Calculated properties

PET-OMAD-S (machine-learned potential) run on IrRhZnAl intermetallic (P4₂/mmc) finished: E − E(F-43m ordering) = 10.52 meV atom⁻¹